formula  symmetry  method  result
La2Mg2In  C2/m  r²SCAN  elastic stiffness C11 80.4 GPa; elastic stiffness C12 12.5 GPa; elastic stiffness C13 21.2 GPa; elastic stiffness C22 66.5 GPa; elastic stiffness C23 33.8 GPa; elastic stiffness C33 55.2 GPa
Cs2Mo3O9(SeO3)  P63  r²SCAN  elastic stiffness C11 119 GPa; elastic stiffness C12 51.8 GPa; elastic stiffness C13 23.3 GPa; elastic stiffness C33 39.2 GPa; elastic stiffness C44 12.4 GPa
Mg3Ta2O8  C2/c  r²SCAN  elastic stiffness C11 220 GPa; elastic stiffness C12 92.9 GPa; elastic stiffness C13 92.4 GPa; elastic stiffness C22 136 GPa; elastic stiffness C23 81.5 GPa; elastic stiffness C33 137 GPa
NbPd2Pt  Pmmn  r²SCAN  elastic stiffness C11 368 GPa; elastic stiffness C12 140 GPa; elastic stiffness C13 168 GPa; elastic stiffness C22 398 GPa; elastic stiffness C23 158 GPa; elastic stiffness C33 349 GPa
Mn2FeO5  Cmcm  r²SCAN+U  elastic stiffness C44 84.4 GPa; elastic stiffness C55 78.3 GPa; elastic stiffness C66 41.2 GPa
CaLaGe2  Amm2  r²SCAN  elastic stiffness C11 113 GPa; elastic stiffness C12 40.1 GPa; elastic stiffness C13 22.1 GPa; elastic stiffness C22 113 GPa; elastic stiffness C23 37.8 GPa; elastic stiffness C33 115 GPa
ZnGa5O8  F-43m  r²SCAN  elastic stiffness C11 261 GPa; elastic stiffness C12 153 GPa; elastic stiffness C44 84.6 GPa
MnCo2Al3  P4/mmm  r²SCAN  elastic stiffness C11 215 GPa; elastic stiffness C12 89.1 GPa; elastic stiffness C13 83.4 GPa; elastic stiffness C33 233 GPa; elastic stiffness C44 145 GPa; elastic stiffness C66 147 GPa
α-dysprosium(III) sulfide  -  r²SCAN  elastic stiffness C44 43.0 GPa; elastic stiffness C55 45.6 GPa; elastic stiffness C66 48.9 GPa
Ga2Al3O8  C2/m  r²SCAN  elastic stiffness C11 309 GPa; elastic stiffness C12 135 GPa; elastic stiffness C13 129 GPa; elastic stiffness C22 373 GPa; elastic stiffness C23 103 GPa; elastic stiffness C33 328 GPa
Y4Ga12Sn  Im-3m  r²SCAN  elastic stiffness C11 95.5 GPa; elastic stiffness C12 62.8 GPa; elastic stiffness C44 27.9 GPa
PdPtBi4  P21/c  r²SCAN+rVV10  elastic stiffness C44 19.4 GPa; elastic stiffness C55 20.3 GPa; elastic stiffness C66 20.7 GPa; elastic stiffness C15 1.2 GPa; elastic stiffness C25 2.4 GPa; elastic stiffness C35 -0.5 GPa